First-principles data

boron monoselenide, two-dimensional (2D) nanosheet, two layers, turned 180°, Se over B
functional: N12-SX
ionization energy: 5.85 eV

SnZn₂SiAs₄(1 0 1) surface [I4̄], As-terminated, with Zn beneath, from the bulk band edges
functional: DFT-r2SCAN
surface ionization energy: 5.06 eV

dicesium selenide(0 1 0) surface [Fdd2], 4.8 Å film
functional: DFT-PBEsol
surface ionization energy: 2.70 eV

cubic barium yttrium tantalate(1 0 0) surface, O-terminated, with 2 Ba beneath, from the bulk band edges
functional: DFT-r2SCAN
surface ionization energy: 4.32 eV

Al₄In₆Cd₅S₂₀(1 0 0) surface [I4̄]
functional: r²SCAN+rVV10
surface ionization energy: 6.33 eV

InAg₂SbS₄(1 0 0) surface [Pmn2₁], Ag-terminated, with S beneath, from the bulk band edges
functional: DFT-HSE06
surface ionization energy: 7.19 eV

rhombohedral tetraaluminium tricarbide(0001) surface
functional: DFT-r2SCAN
surface ionization energy: 4.13 eV

Ga₂Ca₅Sb₆(0 1 0) surface [Pbam], Sb-terminated, with Ga beneath, from the bulk band edges
functional: DFT-HSE06
surface ionization energy: 3.68 eV

scheelite-type lutetium vanadate(1 1 2) surface, O-terminated, with 2 O beneath, from the bulk band edges
functional: DFT-r2SCAN
surface ionization energy: 7.74 eV

Zn₂Cd₃TeSe₄(0 1 0) surface [Imm2], CdTe-terminated, with CdSe beneath, from the bulk band edges
functional: DFT-HSE06
surface ionization energy: 5.48 eV

ZrHf₃O₈(1 0 2̄) surface [P1̄], terminated by 4 O, with 2 O beneath, from the bulk band edges
functional: DFT-r2SCAN
surface ionization energy: 6.27 eV

LaSr₂SbO₆(0 1 0) surface [P2₁/c], O-terminated, with O and SrO beneath, from the bulk band edges
functional: DFT-HSE06
surface ionization energy: 6.69 eV

Sn2SSe, sheet, +0.75% biaxial strain in its plane
functional: WC
ionization energy: 4.41 eV

ScCa₂SbO₆(0 0 1) surface [P2₁/c], Ca₂O₂-terminated, with 2 O beneath, from the bulk band edges
functional: DFT-r2SCAN
surface ionization energy: 5.06 eV

HoICl₂(0 0 1) surface [C2/m]
functional: r²SCAN+rVV10
remark: 4f levels left out
surface ionization energy: 7.35 eV

CoMgP₄O₁₂(1 0 0) surface [C2/c], terminated by O (out of PO), with half a plane of Co, O, P (out of PO) and O beneath, from the bulk band edges
functional: r²SCAN+U
surface ionization energy: 8.24 eV

orthorhombic dibarium silicate(0 0 1) surface, Ba-terminated, with 2 O beneath, from the bulk band edges
functional: DFT-r2SCAN
surface ionization energy: 4.32 eV

InZnAsTe(011̄8) surface [R3m], InAs-terminated, with ZnTe beneath, from the bulk band edges
functional: DFT-HSE06
surface ionization energy: 5.27 eV

GaAgSeS(1 1 0) surface [Cc], Ag-terminated, with Se beneath, from the bulk band edges
functional: DFT-HSE06
surface ionization energy: 6.06 eV

C [Fd-3m], (111) surface, 8.2 Å film, hydrogen-capped
functional: DFT-r2SCAN
surface ionization energy: 3.69 eV

NbLi₇O₆(0001) surface [R3], terminated by 3 Li, with 3 O and Li beneath, from the bulk band edges
functional: DFT-r2SCAN
surface ionization energy: 4.49 eV

RhCuSiS₄(1 0 1) surface [Imma], Cu-terminated, with 3 S beneath, from the bulk band edges
functional: DFT-HSE06
surface ionization energy: 6.53 eV

ZnMg₂Sb₂(011̄1) surface [P3m1], Sb-terminated, with Zn beneath, from the bulk band edges
functional: DFT-r2SCAN
surface ionization energy: 5.15 eV

AlIn₄P₂As₃(0 1 0) surface [Cm], 8.4 Å film
functional: DFT (LDA)
surface ionization energy: 5.27 eV

K2PbNi(NO2)6 [Fm-3], (110) surface, ending in O over 2 O, 2 N, O and 2 O, from the bulk band edges
functional: DFT-HSE06
surface ionization energy: 7.60 eV

Au₂Ag₂AsF(0 1 0) surface [Fdd2], 7.1 Å film
functional: SCAN
surface ionization energy: 5.84 eV

indium manganite(112̄0) surface [P6₃cm], Mn₃O₅-terminated, with O beneath, from the bulk band edges
functional: r²SCAN+U
surface ionization energy: 5.53 eV

V₂BaF₆(112̄0) surface [P3̄1m], 11.0 Å film
functional: DFT-HSE06
remark: not the ground state
surface ionization energy: 4.45 eV

BiSrS₂F(1 1 2) surface [P4/nmm], SrS-terminated, with Bi beneath, from the bulk band edges
functional: r²SCAN+rVV10
surface ionization energy: 4.78 eV

LaBS3 [P21/m], (100) surface, 15.1 Å film
functional: TASK
surface ionization energy: 5.78 eV

In2AlN2As [Imm2], (100) surface, 9.2 Å film
functional: rev-vdW-DF2
surface ionization energy: 5.30 eV

Ba2LaNbO6 [C2/m], (001) surface, ending in half a plane of La over O, from the bulk band edges
functional: DFT-HSE06
surface ionization energy: 3.81 eV